Simulation summary

We ran PBE on CrF6Ni in #148 and found that its net magnetisation per formula unit is 0.00 μ_B.

When NiSbTh in #62 is calculated with r²SCAN, the total magnetic moment is 0.00 μB/formula unit.

When CrTiN2 in P63/mmc is calculated with r²SCAN (remark: another spin order may be lower), the net moment is 2.06 μB/formula unit.

When AgBiS2 in #156 is calculated with r2SCAN+D4, the net magnetic moment is 0.00 μB per formula unit.

We ran r2SCAN+rVV10 on CsNa2Sb in #225 and found that its magnetic moment is 0.00 μB/formula unit.

When BiCa2CsFe2La2O12Ti in #2 is calculated with r²SCAN (remark: the magnetic order is undecided), the net moment is 5.00 μB/formula unit.

When Be2Br6Cd in #25 is calculated with rev-vdW-DF2, the net magnetic moment is 0.00 μB per formula unit.

When CoAu4Ni2Cu in P4mm is calculated with r²SCAN (remark: another spin order may be lower), the magnetic moment per formula unit is 3.06 μB.